First-principles data

crystal & symmetry & system & method & remark & result & observed \\
\hline
double perovskite Sr$_{2}$GdNbO$_{6}$ & - & - & r2SCAN & - & isochoric heat capacity (50 K) 44 J/(mol K); isochoric heat capacity (100 K) 104 J/(mol K); isochoric heat capacity (200 K) 174 J/(mol K); isochoric heat capacity (298 K) 206 J/(mol K); isochoric heat capacity (600 K) 236 J/(mol K); isochoric heat capacity (1000 K) 245 J/(mol K) & - \\
a-TiO$_{2}$–Ta$_{2}$O$_{5}$ (92.5 mol% TiO$_{2}$, 7.5 mol% Ta$_{2}$O$_{5}$) & - & - & r²SCAN+rVV10 & a learned potential made the glass & vibrational entropy at 300 K 2.09 k_B per atom; zero-point energy 74.4 meV/atom & - \\
tetragonal chromium nitride (CrN) & I4/m, #87 & - & r2SCAN & - & energy above hull 384 meV/atom; cohesive energy 4.62 eV/atom; states at Fermi level 0.48 per eV per atom; unenhanced Sommerfeld coefficient 2.24 mJ/(mol K²); density 4.60 g/cm³ & CrN (NaCl type, Fm-3m): cohesive energy = 5.14 eV per atom; CrN (fcc, Fm-3m): density = 6.14 g/cm³ \\
PtHfO4 & P2/c & - & r²SCAN, quasi-harmonic to first order, at constant pressure, with the electrons' part, if any & - & heat capacity at constant pressure at 300 K by r2SCAN 111.6 J/(mol K) & - \\
monoclinic CoNi$_{3}$Al$_{2}$ & Cm, #8 & - & PBEsol+DMFT & - & electronic heat capacity coefficient γ 21.306 mJ/(mol K²) & - \\
orthorhombic NiPd$_{4}$In & Cmmm, #65 & at 1.5 GPa & PBEsol+DMFT & - & electronic heat capacity coefficient γ 27.960 mJ/(mol K²) & - \\
amorphous Ti$_{55}$Al$_{27}$Nb$_{18}$ alloy (at.%) & - & - & r2SCAN & a learned potential made the glass; some cells are partly ordered & states at Fermi level 0.95 per eV per atom; bare Sommerfeld coefficient 2.6 ×10⁻⁴ k_B/K per atom & - \\
Co2AgAl3 & P4/mmm & - & PBEsol+DMFT & - & electronic heat capacity coefficient γ 10.560 mJ/(mol K²) & - \\
WMo6Cr & P4/mmm & - & r2SCAN & - & energy above hull 70 meV/atom; cohesive energy 5.59 eV/atom; states at Fermi level 0.51 per eV per atom; unenhanced Sommerfeld coefficient 9.52 mJ/(mol K²); density 11.04 g/cm³; formation energy with spin-orbit coupling 0.071 eV/atom & - \\
monoclinic RhCuSe$_{4}$ & P2/m, #10 & - & PBEsol+DMFT & - & electronic heat capacity coefficient γ 2.580 mJ/(mol K²) & - \\
Y3InO6 & Cmc21 & - & r2SCAN & - & isochoric heat capacity (50 K) 30 J/(mol K); isochoric heat capacity (100 K) 84 J/(mol K); isochoric heat capacity (200 K) 163 J/(mol K); isochoric heat capacity (298 K) 201 J/(mol K); isochoric heat capacity (600 K) 235 J/(mol K); isochoric heat capacity (1000 K) 244 J/(mol K) & - \\
orthorhombic Ca$_{4}$PtCu$_{3}$ & Pmm2, #25 & - & r2SCAN & - & energy above hull 23 meV/atom; cohesive energy 3.57 eV/atom; states at Fermi level 0.39 per eV per atom; unenhanced Sommerfeld coefficient 7.28 mJ/(mol K²); density 4.84 g/cm³; formation energy with spin-orbit coupling -0.349 eV/atom & - \\
tetragonal Mg$_{4}$Rh$_{3}$Pd & I4/mmm, #139 & - & r2SCAN & - & energy above hull 0.0 meV/atom; cohesive energy 3.96 eV/atom; states at Fermi level 0.43 per eV per atom; unenhanced Sommerfeld coefficient 8.16 mJ/(mol K²); density 7.13 g/cm³ & - \\
corundum-type V2O3 & R-3c & - & PBEsol+DMFT & - & electronic heat capacity coefficient γ 78.50 mJ/(mol K²) & - \\
tetragonal CoAl$_{5}$ & I4/mcm, #140 & - & r2SCAN & - & energy above hull 30 meV/atom; cohesive energy 4.01 eV/atom; states at Fermi level 0.25 per eV per atom; unenhanced Sommerfeld coefficient 3.54 mJ/(mol K²); density 3.51 g/cm³ & - \\
tetragonal VAu$_{3}$ & P4/mmm, #123 & - & PBEsol+DMFT & not the ground state & electronic heat capacity coefficient γ 22.992 mJ/(mol K²) & - \\
cubic HfWMn$_{4}$ & F$\bar{4}$3m, #216 & +3% uniaxial strain along [111] & PBEsol+DMFT & - & electronic heat capacity coefficient γ 39.396 mJ/(mol K²) & - \\
tetragonal MgTi$_{2}$O$_{4}$ & I4$_{1}$/a, #88 & - & r²SCAN+U & - & isochoric heat capacity (50 K) 8.4 J/(mol K); isochoric heat capacity (100 K) 37.8 J/(mol K); isochoric heat capacity (200 K) 98.0 J/(mol K); isochoric heat capacity (298 K) 130.2 J/(mol K); isochoric heat capacity (600 K) 161.7 J/(mol K); isochoric heat capacity (1000 K) 169.4 J/(mol K) & - \\
monoclinic BaCa$_{5}$Te$_{6}$ & C2/m, #12 & - & r²SCAN+rVV10 & - & isochoric heat capacity (50 K) 138 J/(mol K); isochoric heat capacity (100 K) 234 J/(mol K); isochoric heat capacity (200 K) 280 J/(mol K); isochoric heat capacity (298 K) 290 J/(mol K); isochoric heat capacity (600 K) 298 J/(mol K); isochoric heat capacity (1000 K) 299 J/(mol K) & - \\
NiPt4 & C2/m & - & PBEsol+DMFT & - & electronic heat capacity coefficient γ 26.805 mJ/(mol K²) & - \\
CaLa9Sn2 & P4/mmm & - & r2SCAN & - & energy above hull 52 meV/atom; cohesive energy 3.99 eV/atom; states at Fermi level 1.18 per eV per atom; unenhanced Sommerfeld coefficient 33.4 mJ/(mol K²); density 6.14 g/cm³; formation energy with spin-orbit coupling -0.324 eV/atom & - \\
orthorhombic cesium pertechnetate (CsTcO$_{4}$) & Pnma, #62 & - & r2SCAN & - & vibrational entropy (50 K) 45.6 J/(mol K); vibrational entropy (100 K) 91.2 J/(mol K); vibrational entropy (200 K) 152.4 J/(mol K); vibrational entropy (298 K) 195.6 J/(mol K); vibrational entropy (600 K) 283.8 J/(mol K); vibrational entropy (1000 K) 355.8 J/(mol K) & - \\
LaRhSi & P213 & (001) surface, 6.3 Å film & PBEsol+DMFT & - & electronic heat capacity coefficient γ 4.959 mJ/(mol K²) & - \\
cubic ThAg$_{5}$ & F$\bar{4}$3m, #216 & - & r2SCAN & - & energy above hull 20 meV/atom; cohesive energy 3.47 eV/atom; states at Fermi level 0.62 per eV per atom; unenhanced Sommerfeld coefficient 8.76 mJ/(mol K²); density 10.67 g/cm³; formation energy with spin-orbit coupling -0.091 eV/atom & - \\